r2SCAN predicts that Na3GaB4O9 (P21/m) has an elastic stiffness constant C46 of -7.0 GPa. r2SCAN+rVV10 gives AgGe₂Te₃ (Immm, orthorhombic) an elastic stiffness constant C44 of 19.7 GPa, an elastic stiffness constant C55 of 31.6 GPa and an elastic stiffness constant C66 of 23.6 GPa. r2SCAN+rVV10 predicts that CsSe₂Yb (P6₃/mmc, hexagonal) has an elastic stiffness constant C11 of 58.5 GPa, an elastic stiffness constant C12 of 24.2 GPa, an elastic stiffness constant C13 of 25.5 GPa, an elastic stiffness constant C33 of 73.1 GPa and an elastic stiffness constant C44 of 22.3 GPa. r2SCAN predicts that GaTiZr (P4/nmm, tetragonal) has an elastic stiffness constant C11 of 167 GPa, an elastic stiffness constant C12 of 118 GPa, an elastic stiffness constant C13 of 59.3 GPa, an elastic stiffness constant C33 of 264 GPa, an elastic stiffness constant C44 of 73.0 GPa and an elastic stiffness constant C66 of 121 GPa. r2SCAN+rVV10 gives BaMg2P2 (Fddd) an elastic stiffness constant C44 of 4.7 GPa, an elastic stiffness constant C55 of 34.9 GPa and an elastic stiffness constant C66 of 28.3 GPa. r2SCAN+rVV10 gives hexagonal In₂S₄Zn (P3̄m1, trigonal) an elastic stiffness constant C11 of 102 GPa, an elastic stiffness constant C12 of 44.3 GPa, an elastic stiffness constant C13 of 17.9 GPa, an elastic stiffness constant C33 of 40.0 GPa, an elastic stiffness constant C44 of 7.8 GPa and an elastic stiffness constant C14 of -1.9 GPa. r2SCAN predicts that Ag₃La₃Y₂ (Immm, orthorhombic) has an elastic stiffness constant C44 of 12.2 GPa, an elastic stiffness constant C55 of 24.3 GPa and an elastic stiffness constant C66 of 27.6 GPa. r2SCAN predicts that LaSiZn (P6₃/mmc, hexagonal) has an elastic stiffness constant C11 of 180 GPa, an elastic stiffness constant C12 of 40.8 GPa, an elastic stiffness constant C13 of 41.8 GPa, an elastic stiffness constant C33 of 131 GPa and an elastic stiffness constant C44 of 61.2 GPa.